First-principles data

According to r2SCAN+rVV10, tetragonal SrCd2Ge2 [I4/mmm] has a unit-cell volume (Z = 2) of 235.3 Å³.
At the DFT (r2SCAN) level, CoAlB3O7(OH) [P-43m] shows a unit-cell volume (Z = 4) of 397.6 Å³.
According to DFT (PBEsol), orthorhombic Cs2Pd3Se4 [Fmmm] has a unit-cell volume (Z = 4) of 1018 Å³ and a volume per atom of 28.27 Å³.
At the DFT (r2SCAN) level, rhombohedral Cu17In2 [R-3m] shows a unit-cell volume (hexagonal axes, 57 atoms) of 737.6 Å³.
At the DFT (r2SCAN) level, HfTiTl4Al6 [I-42m] shows a unit-cell volume of 496.6 Å³ and a number of atoms in the cell of 24.
According to PET-OMAD-S+D3(BJ) (machine-learned potential), monoclinic Ge2SiN4 [Pm] has a unit-cell volume of 161.9 Å³ and a number of atoms in the cell of 14.
At the DFT (r2SCAN) level, rhombohedral ordered Cs0.5K0.5RhTe2 [R-3m] shows a unit-cell volume (hexagonal axes, 24 atoms) of 710.6 Å³.
At the optB88-vdW level, H2GaBr5 [P1] shows a unit-cell volume (Z = 1) of 216.7 Å³.